| Formula | Space group | Case | Functional | Remark | Energy of formation [eV] |
|---|---|---|---|---|---|
| C3NSc8 | R-3m, no. 166 | neutral Sc vacancy (V_{Sc}) (next to 2 C and 1 N), relative to the pure elements, supercell of 24 atoms | r2SCAN meta-GGA | - | 3.93 |
| alpha-V2O5 | Pmmn | neutral V vacancy, V-rich | r2SCAN meta-GGA | - | 11.49 |
| BBaF2InO3 | P63/m, no. 176 | neutral O vacancy (V_{O}), O-rich growth conditions | r2SCAN meta-GGA | - | 5.03 |
| Ni2Si3 | P63/mmc | neutral Ni vacancy, 40-atom cell, Si-rich | HSE06 hybrid DFT | doubtful: it includes the strain energy of another functional's geometry | 1.32 |
| AlCTi2 | R-3m, no. 166 | neutral Al vacancy (V_{Al}), Al-rich growth conditions | r2SCAN meta-GGA | - | 0.97 |
| Cr4MnS8Zn | F-43m, no. 216 | neutral Zn on the Cr site (Zn_{Cr}), relative to the pure elements, supercell of 28 atoms | PET-OMat-S (machine-learned potential) | - | 0.87 |
| MgPd2 | Pnma | neutral Pd vacancy, site 4c at 0.16 0.25 0.43, Pd-rich | r2SCAN meta-GGA | - | 1.25 |
| Mg2CdZnTe4 | Amm2 | neutral Te vacancy (next to 1 Cd, 2 Mg and 1 Zn), 48-atom cell, from the pure elements | DFT (PBEsol) | - | 2.65 |